Calculated properties

Formula  Space group  Case  Method  Site-averaged cobalt 2p3/2 XPS binding energy calculated with a core hole [eV]  Range of Co 2p3/2 core-level binding energies across sites [eV]
LaCoSn<sub>2</sub>  Cmcm  element: Co  r2SCAN, with a core hole  777.60  0.00